DFT results

## LaCuOSe (space group P4/nmm), Zr dopant on a La site
r2SCAN with HSE06 band edges results
remark: further charges may be stable
number of singly occupied orbitals in the +1 charge state: 0.00
number of singly occupied orbitals in the 0 charge state: 1

## CaHfV$_2$O$_8$ (space group I$\bar{4}$m2)
r²SCAN results
elastic stiffness constant C$_{11}$: 274 GPa
elastic stiffness constant C$_{12}$: 56.1 GPa
elastic stiffness constant C$_{13}$: 94.2 GPa
elastic stiffness constant C$_{33}$: 357 GPa
elastic stiffness constant C$_{44}$: 49.4 GPa
elastic stiffness constant C$_{66}$: 23.7 GPa

## SrSn$_3$Te$_4$ (space group R$\bar{3}$m)
r2SCAN+rVV10 with independent particles and HSE06's gap results
spread in the absorption edge across light polarizations: 0.19 eV
high-frequency dielectric constant ε$_∞$ in the independent-particle approximation: 19.88
theoretical maximum solar cell efficiency for a film 500 nm thick: 21.4 %
abs. coeff. (589 nm): 62.57 per μm

## Ti$_2$V$_4$O$_9$ (space group P$\bar{3}$c1)
r2SCAN+U results
root-mean-square displacement of titanium along the c axis at 298 K: 0.057 Å
square root of the mean-square displacement (MSD) of Ti along an axis normal to c at 298 K: 0.062 Å
root-mean-square displacement of vanadium along the c axis at 298 K: 0.058 Å
square root of the mean-square displacement (MSD) of V along an axis normal to c at 298 K: 0.058 Å
root-mean-square displacement of oxygen along the c axis at 298 K: 0.071 Å
square root of the mean-square displacement (MSD) of O along an axis normal to c at 298 K: 0.068 Å

## LaAgCu, (110) slab, slab thickness of about 8 Å, indexed in the ordered cell, La atoms nearest the surface replaced with Y
PBEsol results
vacuum work function: 2.8 eV

## KAgBe$_2$F$_6$ (space group C2/c)
r2SCAN shifted to the HSE06 gap results
refractive index extrapolated to infinite wavelength: 1.44
ε$_∞$: 2.08
refractive index at 589 nm: 1.45
long-wavelength refractive-index anisotropy: 0.016
birefringence at 589 nm: 0.018
Abbe number: 89

## La$_4$Ge$_2$Sb (space group I$\bar{4}$2d)
r²SCAN results
net magnetic moment μ: 0.1 Bohr magnetons per atom

## BiTeSe$_3$ (space group P2$_1$/m)
r2SCAN+SOC results
remark: The undoped crystal's own electrons and holes change the coefficient by 10 μV/K or more up to 10²¹ per cm³ at 300 K, up to 10²¹ at 600 K and up to 10²¹ at 900 K, and the second set's often at heavier doping and lower temperature too. Those values, of which some even have their sign reversed, hang on the overlap, and on giving electrons and holes the same relaxation time. r2SCAN can close a real gap. HSE06 gives these bands no gap
intrinsic conductivity normalised by the relaxation time τ at 300 K: 79 ×10¹⁸ per Ω m s
intrinsic conductivity normalised by the relaxation time τ at 600 K: 80 ×10¹⁸ per Ω m s
intrinsic conductivity normalised by the relaxation time τ at 900 K: 81 ×10¹⁸ per Ω m s

## La$_3$Rh$_7$Cu$_2$ (space group R$\bar{3}$m)
r²SCAN results
Cu 3d PDOS per atom integrated over occupied states: 9.7
occupied Cu 3d band center relative to the Fermi level: -2.85 eV

## melt-quenched amorphous Hf$_{0.88}$Sr$_{0.12}$O$_x$N$_y$ (N/(N+O) = 0.21)
r2SCAN+rVV10 results
remark: a learned potential made the glass
mass density ρ$_m$: 9.107 g cm⁻³
elastic modulus (E): 141.033 GPa
⟨CN_cation⟩: 6.211
mean bond length: 2.188 Å
formation energy per atom: -3.249 eV per atom

## BaCu$_2$CdF$_8$ (space group I422)
r²SCAN results
DOS effective mass m$_d$* of the conduction band: 32 m_e
CB effective density of states at 300 K: 4.4e+21 cm^-3
separation between the lowest conduction band and the next one of the same spin: 0.00 eV
hole density-of-states effective mass: 37 m_e
effective density of states for holes at T = 300 K: 5.7e+21 cm^-3
spacing between the uppermost valence band and the next one of like spin: 0.00 eV

## C$_3$H$_5$AuClN (space group P2$_1$/m), at p = 8 GPa
HSE06+BSE results
binding energy of the lowest Q = 0 exciton: 1.105 eV
E$_X$ (lowest bright state): 2.840 eV
refractive index at 589 nm including excitonic effects: 2.237